DFT results

crystal  symmetry  method  remark  result
Zr2TiGeO8  I-4  r²SCAN  -  cell volume 254.9 Å³; number of formula units Z 2
Co3IrO6  R3  r²SCAN  -  conventional cell volume (hexagonal axes, Z = 3) 272.4 Å³
VZr  Pm-3m  GGA-PBEsol  not the ground state  conventional cell volume 35.52 Å³; number of formula units Z 1; volume per atom 17.76 Å³
Pb2ZrNbO6  P4/mmm  GGA-PBE  -  unit cell volume 140.8 Å³; number of atoms in the cell 10; volume per atom 14.08 Å³